Calculated properties

Calculations on orthorhombic Ca2CoO3 (space group Immm, #71) with GGA-PBEsol yield a net magnetic moment per formula unit of 1.12 μB.

With HSE, we obtain for monoclinic Mn7Ga2O6 (space group C2/m, #12) (remark: another spin order may be lower) a net magnetic moment of 31.40 μB per formula unit.

With r²SCAN+D4, we obtain for orthorhombic BOF (space group Pnma, #62) a net moment of 0.00 μB per formula unit.

Calculations on Ba3Si4 (space group Cmcm) with r²SCAN yield a net moment of 0.00 μB/formula unit.

Calculations on triclinic Na2Ni2USe4 (space group P-1, #2) with r²SCAN yield a magnetic moment of 0.00 μB per formula unit.

Calculations on monoclinic Sr3Co2IrO9 (space group Cm, #8) with r²SCAN+U yield a magnetic moment of 0.00 μB per formula unit.

Calculations on Ca3B7C11 (space group Amm2) with r²SCAN yield a net magnetic moment per formula unit of 0.00 μB.

With r²SCAN, we obtain for orthorhombic Mg3Ga8Al2Sn3P16 (space group Pmn21, #31) a total magnetic moment per formula unit of 0.00 μB.